SrAs2Sc2O7 (space group R32); HSE06+BSE; binding energy E_bind of the lowest momentum-direct exciton: 1.158 eV; first bright exciton energy E_X: 4.406 eV; n at 589 nm including e–h interaction: 1.919
Ba4SeS3I4 (space group C2); evGW@r2SCAN; calculated bandgap energy: 3.51 eV
SrCa2Te3 (space group Immm), Ca interstitial (Ca_i); r2SCAN+rVV10 with HSE06 band edges (remark: further charges may be stable); charge-state transition level (+2/+1) referenced to the VBM: 2.18 eV; charge-state transition level (+2/+1) under the CBM: 0.15 eV; charge-state transition level (+1/0) referenced to the VBM: 2.29 eV; charge-state transition level (+1/0) under the CBM: 0.04 eV
ScPd7Ge2 (space group I4/mmm), (100) facet, film 6.0 angstroms in thickness; DFT-HSE06 (remark: doubtful: it includes the strain energy of another functional's geometry); E_surf: 1.39 J m-2
Heusler NbRu2Al, Bi substituting for Al, 1 in 8; TM; density of electronic states g(E) within roughly 0.4 eV on either side of the Fermi level: 0.557 states/eV per atom
SnC (space group P63mc), ε_[11-20] = +0.8%, uniaxial; DFT (LDA); electron effective mass: 0.10 m_0
Si11C3 (space group Cm), As dopant on a Si site (As_Si) (site 7 of 11), 1 of 33 replaced; r2SCAN+SOC; density of electronic states g(E) within roughly 0.4 eV on either side of the Fermi level: 0.138 states/eV per atom
Zr6ZnIn (space group P4/mmm); DFT-r2SCAN; In NQCC (absolute value): 11.1 MHz; frequency of the uppermost In NQR line: 1.84 MHz
InSi (space group P-3m1); DFT-r2SCAN; heat of formation: 0.21 eV/atom
K3Ge(OH)S3·H2O (space group P-1), antisite S on the Ge sublattice (S_Ge); DFT-HSE06; charge-state transition level (+2/0) referenced to the VBM: 1.66 eV; charge-state transition level (+2/0) under the CBM: 2.62 eV; charge-state transition level (0/-2) referenced to the VBM: 2.94 eV; charge-state transition level (0/-2) under the CBM: 1.34 eV
Ba2LaTaO6 (space group P21/c), Ho dopant on a La site (Ho_La), in the growth regime where the defect forms most readily; r2SCAN with HSE06 band edges (remark: further charges may be stable); energy of formation for net charge 0 with the electron chemical potential at the VBM: 0.36 eV; energy of formation for net charge -1 with the electron chemical potential at the VBM: 5.68 eV; energy of formation for net charge -2 with the electron chemical potential at the VBM: 11.10 eV
YNbNi2Sn2 (space group R3m); LAK; electron effective mass: 0.56 m_0
KAg3ZrSe2S2 (space group Cmm2), +3% (001) biaxial strain; DFT-HSE06; longest Se bond length in the first coordination shell: 2.792 Å; out-of-plane strain normal to (001): -2.021 %
PbMg3SeTe3 (space group Pmm2); HLE17; electron effective mass: 0.72 m_0
Ti6Co2Ir (space group Immm); DFT-r2SCAN; C_abs/V of a small sphere in water (400–700 nm): 10 μm²/μm³; C_abs/V of a small sphere in water (700–1350 nm): 3.4 μm²/μm³
ilmenite-type CoMnO3; r2SCAN+U; V_zz(Co): 10.7 ×10²¹ V/m²; η of the EFG at Co: 0.00; Co NQCC (absolute value): 109 MHz; frequency of the uppermost Co NQR line: 23.3 MHz; V_zz(Mn): 0.91 ×10²¹ V/m²; η of the EFG at Mn: 0.00
FrCuAlF6 (space group Imma); DFT-r2SCAN; mean Bader atomic volume of francium: 38.2 Å^3; mean Bader atomic volume of copper: 8.7 Å^3; mean Bader atomic volume of aluminum: 3.0 Å^3; mean Bader atomic volume of fluorine: 13.5 Å^3
L10 ZnPt (space group P4/mmm); DFT-r2SCAN; density of electronic states g(E) within roughly 0.4 eV on either side of the Fermi level: 0.208 states/eV per atom; highest zone-center phonon frequency of the computed cell: 198.1 1/cm
CrGeTe4 (space group Imma); r2SCAN+rVV10; heat of formation: -0.14 eV/atom
BeGeSb2 (space group I-42d); r2SCAN+rVV10; number of 4s electrons per germanium atom in filled states: 1.4; centroid of the occupied Ge 4s PDOS (E_VBM = 0): -9.31 eV; number of 4p electrons per germanium atom in filled states: 2.7; centroid of the occupied Ge 4p PDOS (E_VBM = 0): -3.91 eV; number of 5s electrons per antimony atom in filled states: 1.4; centroid of the occupied Sb 5s PDOS (E_VBM = 0): -9.86 eV
Co3Zn (space group Imm2); MACE-MPA-0 (machine-learned potential); V/N: 11.6 Å3/atom
Hf2RhAl3 (space group P63/mmc); DFT-r2SCAN; (ρλ)_max (worst transport axis): 27.4 ×10⁻¹⁶ Ω m²; current spin polarisation P: -3 %
glassy Ge22Sb39Se39 (at.%); r2SCAN with HSE06's shift (remark: a learned potential made the glass; this method failed a lab check: Tauc gap, between like materials); calculated E_g (Tauc): 0.600 eV
Ac3Cu2CoO9 (space group P-3m1); r2SCAN+U; Co NQCC (absolute value): 108 MHz; frequency of the uppermost Co NQR line: 22.5 MHz